DFT results

Pd6Zn2B (palladium zinc boride) (Fm-3m) by r2SCAN+D3(BJ)-ATM -> cell volume (Z = 4) 501.1 Å³
Mg3Ga2P4 (P-42m) by r2SCAN meta-GGA -> unit cell volume 190.3 Å³, number of atoms in the cell 9